First-principles data

AlB2-type CaGa2 was studied in DFT (r2SCAN), where its ρ equals 4.35 g/cm³, its ΔE vs. competing phases equals 20 meV atom⁻¹, its E_coh per atom equals 3.17 eV atom⁻¹ and its density of states at the Fermi level equals 0.45 per eV per atom.

MnVO3 (Cc) was studied in r2SCAN+U, where its ρ equals 4.93 g/cm³.

BNbPt (Pnma, #62) was studied in DFT (r2SCAN), where its ρ equals 12.89 g/cm³, its ΔE vs. competing phases equals 135 meV atom⁻¹, its E_coh per atom equals 6.74 eV atom⁻¹ and its density of states at the Fermi level equals 0.19 per eV per atom.

Measurements on MoO2Cl2 (phase not stated) find a density of 3.31 g/cm³ (290 K). dichlorodioxomolybdenum(VI) (Fmm2, #42) was studied in DFT-PBE, where its ρ equals 2.71 g/cm³, its ΔE vs. competing phases equals -42 meV atom⁻¹ and its E_coh per atom equals 4.59 eV atom⁻¹.

Experiment gives LaS (Fm-3m) a density of 5.61 g/cm³ (cubic, 298 K) and a cohesive energy of 281.16 kcal/mol, or 6.0961 eV per atom. rocksalt lanthanum monosulphide (Fm-3m, #225) was studied in DFT (r2SCAN), where its ρ equals 5.56 g/cm³, its E_coh per atom equals 5.88 eV atom⁻¹ and its density of states at the Fermi level equals 0.59 per eV per atom.

Within DFT (r2SCAN), NaO4SnV (Imma, #74) is found to have a ρ of 4.88 g/cm³, a ΔE vs. competing phases of 72 meV atom⁻¹ and an E_coh per atom of 5.04 eV atom⁻¹.

Within DFT (r2SCAN), Ba4MnNO4 (P4/nmm, #129) is found to have a ρ of 6.05 g/cm³, a ΔE vs. competing phases of 0 meV atom⁻¹ and an E_coh per atom of 5.08 eV atom⁻¹.

BeRe2 (I4/mmm, #139) was studied in DFT-PBE, where its ρ equals 16.49 g/cm³, its ΔE vs. competing phases equals 103 meV atom⁻¹, its E_coh per atom equals 6.56 eV atom⁻¹ and its density of states at the Fermi level equals 0.45 per eV per atom.

Measurements on PS3Sn (Pc) find a density of 3.54 g/cm³ (298 K). Within DFT-PBE, PS3Sn (Pc, #7) is found to have a ρ of 3.22 g/cm³, a ΔE vs. competing phases of -49 meV atom⁻¹ and an E_coh per atom of 3.53 eV atom⁻¹.

Within r2SCAN+U, CaMn2O6Sr (P-6m2, #187) is found to have a ρ of 4.65 g/cm³.

Within DFT-PBE, AlB6Ti2 (P6/mmm, #191) is found to have a ρ of 4.07 g/cm³, a ΔE vs. competing phases of 37 meV atom⁻¹, an E_coh per atom of 6.41 eV atom⁻¹ and a density of states at the Fermi level of 0.21 per eV per atom.

CsIr2P2 (I4/mmm, #139) was studied in DFT (r2SCAN), where its ρ equals 8.55 g/cm³, its ΔE vs. competing phases equals -123 meV atom⁻¹, its E_coh per atom equals 5.11 eV atom⁻¹ and its density of states at the Fermi level equals 0.22 per eV per atom.

KN2V (Cmce, #64) was studied in DFT (r2SCAN), where its ρ equals 2.87 g/cm³, its ΔE vs. competing phases equals 21 meV atom⁻¹ and its E_coh per atom equals 4.70 eV atom⁻¹.

Within DFT (r2SCAN), O3Rb2Sn2 (Imma, #74) is found to have a ρ of 4.64 g/cm³ and an E_coh per atom of 3.93 eV atom⁻¹.

Within DFT-PBEsol, TiCoBi (F-43m) is found to have a ρ of 9.963 g/cm³, a nearest-neighbor distance averaged over all atoms of 2.576 Å, an a of 5.949 Å and a mean bond length between the Bi site and its 4 nearest neighbours of 2.576 Å.

Fe6GaZn (P4/mmm, #123) was studied in DFT (r2SCAN), where its ρ equals 8.07 g/cm³, its ΔE vs. competing phases equals 16 meV atom⁻¹, its E_coh per atom equals 4.09 eV atom⁻¹ and its density of states at the Fermi level equals 0.44 per eV per atom.